Simulation summary

Calculations on RbAu(SO4)2 (P-1) with r²SCAN yield an effective mass of electrons at an angle of 16° to the crystallographic a axis of 9.7 m_0 and an effective mass mn* for electrons 16° away from the c axis of 25 m_0.
Calculations on K2HgSnO4 (C2) with r²SCAN yield an electron effective mass along a direction 11° from the reciprocal axis c* of 0.36 m_0, a b-axis electron effective mass of 0.59 m_0 and an effective mass of electrons at an angle of 11° to the crystallographic a axis of 0.64 m_0.
Calculations on PaNpVO6 (P-31c) with r²SCAN yield a conduction-band effective mass parallel to the ab plane of 2.9 m_0 and an electron effective mass along c of 2.7 m_0.
With r2SCAN+rVV10, we obtain for ZnTeI (C2/m) an electron effective mass along an axis tilted 8 degrees from [101] of 0.20 m_0, an electron effective mass along an axis tilted 21 degrees from [10−1] of 0.83 m_0 and a b-axis electron effective mass of 0.84 m_0.